First-principles data

According to MACE-MPA-0 (machine-learned potential), Nb<sub>2</sub>CoNi<sub>5</sub> [No. 21] has a volume of the conventional unit cell of 200.0 Å³ and a number of atoms in the cell of 16. At the PBEsol level, LaRhPF [No. 129] shows a conventional cell volume of 131.4 Å³ and a number of atoms in the cell of 8. According to r²SCAN, ordered CoNiSi<sub>0.5</sub>Ge<sub>0.5</sub> [No. 187] has a cell volume of 65.86 Å³, a number of atoms in the cell of 6 and a volume per atom of 10.98 Å³. According to vdW-DF2, V<sub>4</sub>Cr<sub>3</sub>Mo<sub>2</sub> [No. 8] has a unit-cell volume (Z = 2) of 251.6 Å³. At the PBEsol level, BaScGa<sub>8</sub> [No. 12] shows a unit cell volume (20 atoms) of 401.4 Å³. At the LDA level, NiGe<sub>2</sub> [No. 58] shows a unit cell volume (Z = 2) of 87.57 Å³. According to r²SCAN, RbLi4GaO4 [C222_1, #20] has a unit cell volume (Z = 4) of 468.8 Å³ and a volume per atom of 11.72 Å³. At the r2SCAN+rVV10 level, NaH2BS3O12 [P1] shows a volume of the conventional unit cell of 216.4 Å³ and a number of atoms in the cell of 19. According to MACE-MPA-0 (machine-learned potential), LiTaCoGa [No. 216] has a volume of the conventional unit cell (Z = 4) of 206.9 Å³. According to HISS, NiAuAgIn [I-4m2] has a unit-cell volume (8 atoms) of 130.4 Å³. At the r²SCAN level, SrAg<sub>6</sub>In<sub>4</sub> [No. 174] shows a conventional cell volume of 243.8 Å³ and a number of formula units Z of 1. According to r2SCAN+rVV10, UHSeBr [No. 160] has a cell volume V (hexagonal axes) of 265.0 Å³ and a number of atoms in the cell of 12.